Hf4NiGa (#124) by r²SCAN => DOS at E_F with SOC 1.00 per eV per atom
Ti2TeSe3 (Pm) by r2SCAN+rVV10 => DOS at E_F with SOC 0.26 per eV per atom
Au8Ge (#139) by r²SCAN => DOS at E_F with SOC 0.36 per eV per atom
CrTe2F (#166) by r2SCAN+rVV10 => DOS at E_F with SOC 0.40 per eV per atom
Pd2Pt4Cu3 (#156) by r²SCAN => DOS at E_F with SOC 0.88 per eV per atom
SnSb2Te4 (R-3m) by r2SCAN+rVV10 => DOS at E_F with SOC 0.001 per eV per atom
Ba2PdAu3Sn4 (P-4m2) by r²SCAN => DOS at E_F with SOC 0.47 per eV per atom
UAu2 (#191) by r²SCAN => DOS at E_F with SOC 0.45 per eV per atom
Hf3TiN (#12) by r²SCAN => DOS at E_F with SOC 0.96 per eV per atom, cohesive energy E_c including the spin-orbit interaction 6.28 eV atom⁻¹
Tl3PbU3Se8 (#166) by r2SCAN+rVV10 => DOS at E_F with SOC 0.31 per eV per atom
CsLiPaTe4 (#11) by r2SCAN+rVV10 => DOS at E_F with SOC 0.26 per eV per atom
SnSiP (Cmcm) by r2SCAN+rVV10 => DOS at E_F with SOC 0.16 per eV per atom
HfZr2Zn (#123) by r²SCAN => DOS at E_F with SOC 1.02 per eV per atom, cohesive energy E_c including the spin-orbit interaction 4.81 eV atom⁻¹
Co3Ir2 (#12) by r²SCAN => DOS at E_F with SOC 1.10 per eV per atom, cohesive energy E_c including the spin-orbit interaction 5.27 eV atom⁻¹
TiCoPtCu (#47) by r²SCAN => DOS at E_F with SOC 0.27 per eV per atom, cohesive energy E_c including the spin-orbit interaction 5.01 eV atom⁻¹
Hf3Ti3GaSb2 (#189) by r²SCAN => DOS at E_F with SOC 0.27 per eV per atom